DFT results

spinel Co3Se4 (space group Fd-3m) (double counting: fixed, kelvin: 600) was studied in PBEsol+DMFT at 600 K with a fixed double counting, paramagnetic, where its mass enhancement m*/m from DFT+DMFT equals 2.2, its DMFT Sommerfeld coefficient C_el/T per formula unit equals 25.3 mJ/(mol K²), its largest screened local moment along one axis from paramagnetic DMFT equals 1.2 Bohr magnetons and its largest equal-time local moment ⟨m_z²⟩^(1/2) from dynamical mean-field theory (DMFT) equals 1.77 Bohr magnetons.
CsCo₂O₄ (space group I-4) (double counting: fixed, kelvin: 600) was studied in PBEsol+DMFT at 600 K with a fixed double counting, paramagnetic, where its mass enhancement m*/m from DFT+DMFT equals 2.9, its DMFT Sommerfeld coefficient C_el/T per formula unit equals 70.3 mJ/(mol K²), its largest screened local moment along one axis from paramagnetic DMFT equals 1.8 Bohr magnetons and its largest equal-time local moment ⟨m_z²⟩^(1/2) from dynamical mean-field theory (DMFT) equals 2.32 Bohr magnetons.
TiHCl (space group R-3m) was studied in PBEsol+DMFT at 600 K, paramagnetic, where its mass enhancement m*/m from DFT+DMFT equals 1.4, its DMFT Sommerfeld coefficient C_el/T per formula unit equals 4.6 mJ/(mol K²), its largest equal-time local moment ⟨m_z²⟩^(1/2) from dynamical mean-field theory (DMFT) equals 1.63 Bohr magnetons, its largest screened local moment along one axis from paramagnetic DMFT equals 0.3 Bohr magnetons and its paramagnetic DMFT band gap equals 0.0 eV.
Within PBEsol+DMFT at 600 K, paramagnetic, perovskite CaRhO₃ is found to have a mass enhancement m*/m from DFT+DMFT of 1.6, a DMFT Sommerfeld coefficient C_el/T per formula unit of 27.7 mJ/(mol K²), a largest equal-time local moment ⟨m_z²⟩^(1/2) from dynamical mean-field theory (DMFT) of 1.41 Bohr magnetons, a largest screened local moment along one axis from paramagnetic DMFT of 0.5 Bohr magnetons and a paramagnetic DMFT band gap of 0.0 eV.
Co₂Ni₃Zn₅ (space group P4/mmm) (double counting: fixed, kelvin: 600) was studied in PBEsol+DMFT at 600 K with a fixed double counting, paramagnetic, where its mass enhancement m*/m from DFT+DMFT equals 2.5, its DMFT Sommerfeld coefficient C_el/T per formula unit equals 48.8 mJ/(mol K²), its largest screened local moment along one axis from paramagnetic DMFT equals 0.9 Bohr magnetons and its largest equal-time local moment ⟨m_z²⟩^(1/2) from dynamical mean-field theory (DMFT) equals 1.52 Bohr magnetons.